Ti2ZnN [R-3m]
functional: r²SCAN
G: 88.7 GPa
modulus of elasticity in tension: 223 GPa
ν: 0.25
ρ_calc: 5.63 g/cm^3
bulk modulus B: 151 GPa
universal anisotropy: 1.4

C4H8N10O2 [P-1]
functional: r²SCAN+rVV10
G: 14.5 GPa
modulus of elasticity in tension: 37.4 GPa
ν: 0.29
ρ_calc: 1.77 g/cm^3
bulk modulus B: 20.8 GPa
universal anisotropy: 9.1

monoclinic hafnium tetrafluoride
functional: r²SCAN
G: 87.0 GPa
modulus of elasticity in tension: 218 GPa
ν: 0.26
ρ_calc: 7.02 g/cm^3
bulk modulus B: 145 GPa
universal anisotropy: 0.32
lab value: density = 7.13 g/cm³ (monoclinic)

IrNi2O6Zn [R3]
functional: r²SCAN+U
G: 62.0 GPa
modulus of elasticity in tension: 166 GPa
ν: 0.34
ρ_calc: 7.65 g/cm^3
bulk modulus B: 170 GPa
universal anisotropy: 0.66

tricobalt tellurate [R3]
functional: r²SCAN+U
G: 63.2 GPa
modulus of elasticity in tension: 169 GPa
ν: 0.33
ρ_calc: 6.15 g/cm^3
bulk modulus B: 168 GPa
universal anisotropy: 0.36

Ag2GeLaSi [I4mm]
functional: r²SCAN
G: 53.4 GPa
modulus of elasticity in tension: 134 GPa
ν: 0.26
ρ_calc: 7.44 g/cm^3
bulk modulus B: 92.4 GPa
universal anisotropy: 0.22

C2LuNi [Amm2]
functional: r²SCAN
G: 109 GPa
modulus of elasticity in tension: 272 GPa
ν: 0.25
ρ_calc: 9.37 g/cm^3
bulk modulus B: 167 GPa
universal anisotropy: 0.47

B4MnMo3 [Pm]
functional: r²SCAN
G: 186 GPa
modulus of elasticity in tension: 455 GPa

GeInO6Ru [P-31c]
functional: r²SCAN
G: 86 GPa
modulus of elasticity in tension: 225 GPa

CuGaMgPd [F-43m]
functional: r²SCAN
G: 37.0 GPa
modulus of elasticity in tension: 101 GPa
ν: 0.36
ρ_calc: 7.61 g/cm^3
bulk modulus B: 119 GPa
universal anisotropy: 3.6

MnS8V3 [P6_3mc]
functional: r²SCAN
G: 37.4 GPa
modulus of elasticity in tension: 92.4 GPa
ν: 0.24
ρ_calc: 3.53 g/cm^3
bulk modulus B: 58.1 GPa
universal anisotropy: 0.05

Ho3TaO7 [C2221]
functional: r²SCAN
G: 91.1 GPa
modulus of elasticity in tension: 229 GPa
ν: 0.26
ρ_calc: 9.09 g/cm^3
bulk modulus B: 151 GPa
universal anisotropy: 0.32